Simulation summary

Pu$_3$O$_5$N (space group C2/c, no. 15)
functional: r²SCAN
E$_{hull}$: 56 meV atom⁻¹
cohesive energy: 6.30 eV atom⁻¹
total DOS at the Fermi energy: 0.20 per eV per atom
bare electronic specific heat coefficient γ: 4.23 mJ/(mol K²)
density: 11.81 g/cc
ΔE$_f$ with SOC: -3.165 eV atom⁻¹

ZrCu12 (space group I4/mmm)
functional: r²SCAN
E$_{hull}$: 53 meV atom⁻¹
cohesive energy: 4.04 eV atom⁻¹
total DOS at the Fermi energy: 0.40 per eV per atom
bare electronic specific heat coefficient γ: 12.3 mJ/(mol K²)
density: 8.72 g/cc

SrIr4Bi12 (space group Im-3)
functional: r2SCAN+rVV10
E$_{hull}$: 7 meV atom⁻¹
cohesive energy: 3.87 eV atom⁻¹
total DOS at the Fermi energy: 0.31 per eV per atom
bare electronic specific heat coefficient γ: 12.6 mJ/(mol K²)
density: 11.98 g/cc
ΔE$_f$ with SOC: -0.100 eV atom⁻¹

Fr2CuAsI6 (space group #225)
functional: r2SCAN+rVV10
E$_{hull}$: 51 meV atom⁻¹
total DOS at the Fermi energy: 0.03 per eV per atom
bare electronic specific heat coefficient γ: 0.7 mJ/(mol K²)
density: 5.95 g/cc
ΔE$_f$ with SOC: -0.801 eV atom⁻¹